DFT results

- Ga₀.₆₈₇₅Al₀.₃₁₂₅Sb/GaSb heterojunction (substrate: GaSb(110)): HSE06 with spin–orbit coupling conduction band lineup (GaSb measured from Ga0.6875Al0.3125Sb) -0.259 eV, valence band lineup (Ga0.6875Al0.3125Sb measured from GaSb) -0.131 eV, calculated bandgap of Ga0.6875Al0.3125Sb 0.983 eV, calculated bandgap of GaSb 0.593 eV
- Al₀.₁₂₅Ga₀.₈₇₅As₀.₃₁₂₅Sb₀.₆₈₇₅/In₀.₅Al₀.₃₁₂₅Ga₀.₁₈₇₅As₀.₈₇₅Sb₀.₁₂₅ heterojunction (substrate: InP(110)): HSE06 with spin–orbit coupling conduction band lineup (In₀.₅Al₀.₃₁₂₅Ga₀.₁₈₇₅As₀.₈₇₅Sb₀.₁₂₅ measured from Al₀.₁₂₅Ga₀.₈₇₅As₀.₃₁₂₅Sb₀.₆₈₇₅) -0.399 eV, valence band lineup (Al₀.₁₂₅Ga₀.₈₇₅As₀.₃₁₂₅Sb₀.₆₈₇₅ measured from In₀.₅Al₀.₃₁₂₅Ga₀.₁₈₇₅As₀.₈₇₅Sb₀.₁₂₅) 0.519 eV, calculated bandgap of Al₀.₁₂₅Ga₀.₈₇₅As₀.₃₁₂₅Sb₀.₆₈₇₅ 0.806 eV, calculated bandgap of In₀.₅Al₀.₃₁₂₅Ga₀.₁₈₇₅As₀.₈₇₅Sb₀.₁₂₅ 0.926 eV
- Ga₀.₃₁₂₅Al₀.₆₈₇₅N/Ga₀.₅₆₂₅Al₀.₄₃₇₅N heterojunction (substrate: Al₀.₆₂₅Ga₀.₃₇₅N(0001)): HSE06 with spin–orbit coupling conduction band lineup (Ga0.5625Al0.4375N measured from Ga0.3125Al0.6875N) -0.341 eV, calculated bandgap of Ga0.3125Al0.6875N 4.735 eV, calculated bandgap of Ga0.5625Al0.4375N 4.214 eV
- In0.25Al0.625Ga0.125As0.25P0.75/In0.3125Al0.6875As on In0.5625Al0.4375P(001): HSE06 with spin–orbit coupling conduction band lineup (In₀.₃₁₂₅Al₀.₆₈₇₅As measured from In₀.₂₅Al₀.₆₂₅Ga₀.₁₂₅As₀.₂₅P₀.₇₅) 0.244 eV, valence band lineup (In₀.₂₅Al₀.₆₂₅Ga₀.₁₂₅As₀.₂₅P₀.₇₅ measured from In₀.₃₁₂₅Al₀.₆₈₇₅As) -0.343 eV, calculated bandgap of In₀.₂₅Al₀.₆₂₅Ga₀.₁₂₅As₀.₂₅P₀.₇₅ 1.93 eV, calculated bandgap of In₀.₃₁₂₅Al₀.₆₈₇₅As 1.83 eV